Calculated properties

According to r²SCAN+rVV10, GaBi3 (space group No. 221) has a cell volume V of 114.4 Å³ and a number of formula units Z of 1.

According to DFT (r2SCAN), Zr5Sb4 (space group No. 193) has a cell volume V of 400.5 Å³ and a number of atoms in the cell of 18.

According to DFT (r2SCAN), SrOsO2N (space group No. 46) has a cell volume V (Z = 4) of 243.4 Å³.

According to DFT-LDA, AuAlS2 (space group No. 166) has a cell volume V (hexagonal axes, Z = 3) of 223.7 Å³.

According to CHGNet 0.3.0 (machine-learned potential), ScInO3 (space group P63/mmc) has a cell volume V (10 atoms) of 132.5 Å³.

At the HSEsol level, La24In7SbO48 (space group No. 8) shows a cell volume V of 2568 Å³ and a number of atoms in the cell of 160.

At the DFT (r2SCAN) level, TaRh2Pt4 (space group No. 12) shows a cell volume V of 210.8 Å³ and a number of atoms in the cell of 14.

According to r²SCAN+rVV10, MgHf3S6 (space group No. 12) has a cell volume V of 406.0 Å³ and a number of atoms in the cell of 20.